monoclinic CaSb10O10S6 (C2/c) / r²SCAN / electron mass (at 4° from a) 1.4 m_e / electron mass (along b) 2.0 m_e / electron mass (at 4° from the normal to the ab plane) 6.5 m_e
rhombohedral BiAg2KCl6 (R3) / r²SCAN+rVV10 / electron mass (in the ab plane) 0.99 m_e / electron mass (along c) 23 m_e
rhombohedral ThPd3Ba4O12 (R-3m) / r²SCAN / electron mass (in the ab plane) 7.7 m_e / electron mass (along c) 11 m_e
monoclinic Bi5O7I (C2/m) / r²SCAN+rVV10 / electron mass (along b) 0.86 m_e / electron mass (at 9° from c) 1.1 m_e / electron mass (at 9° from the normal to the bc plane) 1.5 m_e